Simulation summary

Q: What does r²SCAN+SOC give for the Co2Pt3 (110) surface (I4/mmm, No. 139) (3.8 Å film)?
A: The computed band-gap energy is 0.00 eV.

Q: What does r²SCAN give for Y3MgAu3In2 (Amm2, No. 38)?
A: The Y 4d partial density of states at the Fermi level per eV per Y atom is 0.78, the Au 5d partial density of states at the Fermi level per eV per Au atom is 0.060, the In 5s partial density of states at the Fermi level per eV per In atom is 0.028 and the In 5p partial density of states at the Fermi level per eV per In atom is 0.46.

Q: What does GGA-PBEsol give for YInGaAlAs4 (Pm, No. 6) (remark: without LO-TO splitting)?
A: The top zone-centre optical mode is 344 cm⁻¹.

Task: estimate the r²SCAN+rVV10 result for Ca5Sb3O (I4/mcm).
Answer: 5s orbital population per Sb atom (occupied states) 1.8, Sb 5s-band center vs. E_F (occupied states) -8.76 eV, 5p orbital population per Sb atom (occupied states) 4.8, Sb 5p-band center vs. E_F (occupied states) -1.87 eV, 2p orbital population per O atom (occupied states) 5.4 and O 2p-band center vs. E_F (occupied states) -3.85 eV

Q: What does LDA give for Cs3AgF4 (Immm)?
A: The computed band-gap energy is 2.14 eV.

Q: What does r²SCAN give for Y5AgTe4 (I4/m, No. 87)?
A: The modulus of rigidity is 33 GPa and the elastic modulus is 83 GPa.

Q: What does GGA-PBEsol give for the antifluorite Mg2C (110) surface (7.7 Å film)?
A: The surface electron affinity χ is 3.67 eV.

Q: What does r²SCAN give for Cr2Fe21B6 (Fm-3m, No. 225)?
A: The Cr magnetic moment is -3.02 μ_B and the B magnetic moment is -0.20 μ_B.

Task: estimate the r²SCAN result for TaMn2C2 (R-3m, No. 166).
Answer: largest atom-resolved magnetic moment 2.39 μ_B, spontaneous magnetization 1.04 T, abs(P(E_F)) 1 % and E(lowest non-FM order) − E(FM) 6 meV per magnetic atom

Q: What does HSE give for yttrium-site manganese in Al7YN8 (Cm)?
A: The (+2/+1) defect level above the top of the valence band is 0.74 eV, the (+2/+1) defect level below the bottom of the conduction band is 3.79 eV, the (+1/0) defect level above the top of the valence band is 1.40 eV, the (+1/0) defect level below the bottom of the conduction band is 3.13 eV, the (0/-1) defect level above the top of the valence band is 2.12 eV and the (0/-1) defect level below the bottom of the conduction band is 2.41 eV.

Task: estimate the HSE result for C15H12Br2O3 (P-1, No. 2).
Answer: computed band-gap energy 3.72 eV

Task: estimate the r²SCAN+rVV10 result for HfZr (P-6m2, No. 187).
Answer: ρ 9.88 g/cm^3, energy above the convex hull of competing phases 33 meV/atom, crystal binding energy relative to isolated atoms 6.32 eV atom⁻¹ and DOS(E_F) 0.68 per eV per atom

Q: What does r²SCAN give for MgVCoRu (F-43m, No. 216)?
A: The shortest Mg–Co distance is 2.56 Å, the shortest Mg–Ru distance is 2.56 Å and the shortest V–Co distance is 2.56 Å.

Task: estimate the r²SCAN result for Pt4CuAl3 (I4/mmm, No. 139).
Answer: width of the hyperbolic frequency range 0.00 eV and average imaginary part of the interband relative permittivity (800–2500 nm) 50

Task: estimate the r²SCAN result for CmBN2 (R-3c, No. 167).
Answer: energy separation to the next valence band of the same spin 0.00 eV

Task: estimate the r²SCAN+SOC result for electron carriers in Na2PdSe2 (Cmc2_1, No. 36) (remark: The undoped crystal's own electrons and holes change the coefficient by 10 μV/K or more up to 10¹⁹ per cm³ at 900 K, and the second set's often at heavier doping and lower temperature too. Those values hang on the gap, and on giving electrons and holes the same relaxation time. r2SCAN usually makes a gap too narrow. HSE06 gives these bands a gap of 1.54 eV).
Answer: Seebeck coefficient at 600 K and a carrier concentration of 1e+18 cm⁻³ -657 μV K⁻¹, Seebeck coefficient at 600 K and a carrier concentration of 1e+19 cm⁻³ -460 μV K⁻¹, Seebeck coefficient at 600 K and a carrier concentration of 1e+20 cm⁻³ -264 μV K⁻¹ and Seebeck coefficient at 600 K and a carrier concentration of 1e+21 cm⁻³ -100 μV K⁻¹